First-principles data

Calculations on Cu1 La1 Li1 Pd1 (R3m, rhombohedral) with r2SCAN yield a cell volume V (hexagonal axes, 12 atoms) of 241.4 Å³.